First-principles data

r2SCAN predicts that monoclinic Zn6HgCdTe8 (space group Cm) (-3% uniaxial strain along [010]) has a reciprocal of the direction-averaged inverse hole effective mass of 0.273 mₑ, a ΔE vs. the undeformed cell of 5.286 meV/atom and a stress along the uniaxial loading direction (positive for tension) of -1.843 GPa.
r2SCAN+rVV10 predicts that CuZnTe2 (space group I-42d) has an unscreened plasma energy of the conduction electrons of 3.99 eV, a smallest eigenvalue of the unscreened plasma frequency tensor of 3.87 eV, a lowest bulk plasmon energy of 1.88 eV, a transparency bandwidth above the plasmon resonance of 1.07 eV, a solar absorptivity of the opaque material of 54 % and a fraction of daylight transmitted by a 10-nm-thick film of 89 %.
r2SCAN+SOC predicts that a neutral Ti-site vacancy in orthorhombic Pt3Ir3Ti2 (space group Pmmm) (32-atom cell, from the pure elements) (remark: doubtful: it includes the strain energy of another functional's geometry) has a defect formation enthalpy ΔHf of 4.54 eV.
r2SCAN gives triclinic AlBe2MgAgTe5 (space group P1) an electronic dielectric permittivity εel (r2SCAN meta-GGA) of 6.89.
PBEsol gives tetragonal InZrSi2 (space group P4/mmm) a V/N of 17.8 Å^3/atom.
r2SCAN+rVV10 predicts that Tl4Y3PaTe8 (space group R-3m) has an electric field gradient Vzz at Y of -0.59 ×10²¹ V/m² and an asymmetry parameter η of the Y EFG tensor of 0.10.
r2SCAN predicts that orthorhombic ZrS2O8 (space group Pnma) has a pressure dependence ∂νi/∂P of the highest-frequency vibration of 0.9 cm-1/GPa, a Grueneisen coefficient of the highest-lying vibrational mode of 0.06, a lowest mode Grüneisen parameter γi, excluding modes below 50 cm-1 of -4.4 and a modulus of volume elasticity of 83 GPa.
PBE+U predicts that trigonal MnBr2 (space group P-3m1) has a net magnetization of 1.67 μB per atom.
r2SCAN gives rhombohedral Pa3Ce3LiS8 (space group R-3m) a V/N of 23.8 Å^3/atom.
r2SCAN gives tetragonal Ca4Al6O16S (space group I-4) an electron effective mass mn* (density of states) of 0.51 mₑ, an effective conduction band density of states (300 K) of 9.3e+18 per cm³, an energy of the next conduction band above the lowest one of 2.14 eV, an effective mass of a hole (m*h) of 14 mₑ, a valence-band density-of-states effective mass of 15 mₑ and a hole effective density of states (Nv) at 300 K of 1.4e+21 per cm³.
r2SCAN predicts that a (001)-oriented rutile TaO2 surface (space group P42/mnm) (TaO2-terminated, with TaO2 beneath) has a displacement of surface tantalum atoms away from the middle of the slab of -0.27 Å and a displacement of surface oxygen atoms away from the middle of the slab of 0.04 Å.
r2SCAN+U predicts that a (100)-oriented monoclinic CrMnF4 surface (space group P21/c) (F-terminated, with Cr beneath, from the bulk band edges) has a surface EA of 2.17 eV.
r2SCAN gives the TaB2/GaSb(110) metal-semiconductor junction an areal energy density of the interface of 1.13 J m-2.
r2SCAN predicts that tetragonal RuCr4V5 (space group P4/mmm) has a Ru atomic magnetic moment μ(Ru) of 0.30 μ_B.
r2SCAN with spin–orbit coupling predicts that p-type carriers in trigonal WInLaO6 (space group P-31c) (remark: The holes are so heavy that they may hop rather than move in bands, which the calculation assumes) has a highest power factor normalised by the relaxation time at 300 K of 13 ×10¹⁰ W/(m K² s), a highest power factor normalised by the relaxation time at 600 K of 16 ×10¹⁰ W/(m K² s) and a highest power factor normalised by the relaxation time at 900 K of 17 ×10¹⁰ W/(m K² s).
r2SCAN predicts that rhombohedral Ga3Ir4Mg (space group R-3m) has a product of resistivity and electron mean free path along the least favourable axis of 21.5 ×10⁻¹⁶ Ω m².
r2SCAN predicts that CsCl-type HgLa (space group Pm-3m) has a density of states at the Fermi level of 1.06 per eV per atom.
PET-OMat-S+D3(BJ) (machine-learned potential) gives monoclinic In2Te2BrI (space group Cm) a V/N of 36.6 Å^3/atom.
r2SCAN gives beta-ThNa2F6 an elastic modulus c11 of 81.8 GPa, an elastic modulus c12 of 39.2 GPa, an elastic modulus c13 of 35.3 GPa, an elastic modulus c33 of 151 GPa, an elastic modulus c44 of 31.9 GPa and an elastic modulus c14 of -3.1 GPa.
r2SCAN+rVV10 predicts that orthorhombic AuK2Sb (space group Cmcm) has an electric field gradient Vzz at K of -0.72 ×10²¹ V/m², an asymmetry parameter η of the K EFG tensor of 0.27, a magnitude of e²qQ/h at the K site of 1.05 MHz, a highest-frequency K NQR line of 0.529 MHz, an electric field gradient Vzz at Sb of -14.7 ×10²¹ V/m² and an asymmetry parameter η of the Sb EFG tensor of 0.06.
r2SCAN+rVV10 predicts that trigonal Bi2HgMgBa (space group P3m1) has a calculated bandgap energy of 0.00 eV.
r2SCAN+rVV10 predicts that monoclinic BaCsP3 (space group C2/m) has an average electron effective mass of 1.10 mₑ.
r2SCAN gives tetragonal InTi2ZrC (space group P4/mmm) an interband part of Im ε(ω) at a photon energy of 3 eV of 17 and an interband part of Im ε(ω) at a photon energy of 5 eV of 11.
r2SCAN predicts that cubic CoFe2Ge (space group F-43m) has an interband part of Im ε(ω) at a photon energy of 3 eV of 15 and an interband part of Im ε(ω) at a photon energy of 5 eV of 6.8.
r2SCAN predicts that Yb3GeO (space group Pnma) has a calculated bandgap energy of 0.00 eV.
AM05 predicts that orthorhombic HfNa2Cs2Te4 (space group C222) has an E_f of -1.03 eV per atom.
r2SCAN gives hexagonal Cu2Sr2SbP (space group P-6m2) a nearest-neighbour Cu–P distance of 2.50 Å, a nearest-neighbour Cu–Sb distance of 2.50 Å and a nearest-neighbour Sr–Cu distance of 3.24 Å.
r2SCAN predicts that orthorhombic Co2Nd2SiC (space group Immm) has a density of states at the Fermi level of 0.35 per eV per atom.
HSE06 with spin–orbit coupling gives Sr2AuSb (space group Fm-3m) an intrinsic Seebeck coefficient at 600 K of 78 uV/K and an intrinsic Seebeck coefficient at 900 K of 63 uV/K.
QSGW gives tetragonal PdS (space group P42/mmc) a calculated bandgap energy of 1.01 eV. As measured, PdS (P42/m) has a band gap of 1.6 eV (approximate, n-type).
r2SCAN predicts that Ca2RhAg (space group P4/mmm) has an electric field gradient Vzz at Ca of -0.16 ×10²¹ V/m², an asymmetry parameter η of the Ca EFG tensor of 0.00, a magnitude of e²qQ/h at the Ca site of 0.158 MHz, a highest-frequency Ca NQR line of 0.034 MHz, an electric field gradient Vzz at Rh of 4.41 ×10²¹ V/m² and an asymmetry parameter η of the Rh EFG tensor of 0.00.
r2SCAN gives tetragonal SnIn6Ca (space group P4/mmm) a density of states at the Fermi level of 0.45 per eV per atom.